When Li5Rh3O8 (space group P-1) is calculated with HSE, the calculated minimum direct band gap is 0.56 eV. We ran HSE on NaBiVCl6 (space group P-31c) and found that its calculated minimum direct band gap is 3.09 eV and its calculated E_g (with SOC) is 2.20 eV. When Sr3Si2As4 (space group C2/c) is calculated with HSE, the calculated minimum direct band gap is 1.54 eV. When SrEr2Se4 (space group Pnma) is calculated with HSE (remark: 4f levels left out), the calculated minimum direct band gap is 2.16 eV. When Pm(SeO3)F (space group P21/m) is calculated with r²SCAN (remark: 4f levels left out), the calculated minimum direct band gap is 4.64 eV. When K5CuI4 (space group I4/mmm) is calculated with HSE, the calculated minimum direct band gap is 2.55 eV. We ran HSE06+D3 on (H3O)Fe2O(AsF5)(AsF6)3F2 (space group C2/m) and found that its calculated minimum direct band gap is 4.56 eV, its D_calc is 2.97 g/cc and its E_compound − E_competing phases is 30 meV/atom. We ran HSE on PuTiO3Cl (space group C2/m) and found that its calculated minimum direct band gap is 2.54 eV.